* tetragonal Ti3Pt2Ga in P4/mmm: r²SCAN cell volume V (Z = 1) 91.98 Å³
* tetragonal SnCd4SeTe4 in I4/mmm: PBEsol conventional cell volume (20 atoms) 536.4 Å³
* Mg2InGa2 in P4/mbm: r²SCAN conventional cell volume 201.7 Å³, number of atoms in the cell 10, volume per atom 20.17 Å³
* LuCo3 in R-3m: rVV10 conventional cell volume (hexagonal axes) 511.9 Å³, number of formula units Z 9, volume per atom 14.22 Å³
* KGaO2 in Pbca: r²SCAN unit-cell volume (Z = 16) 962.6 Å³
* C15 YRh2: B3LYP volume of the conventional unit cell (24 atoms) 434.6 Å³
* In4Sn4SbAs3 in P-43m: r²SCAN unit cell volume 354.3 Å³, number of formula units Z 1
* monoclinic Ga2Ge2Te7 in C2/m: PET-OMat-S (machine-learned potential) unit cell volume (22 atoms) 871.2 Å³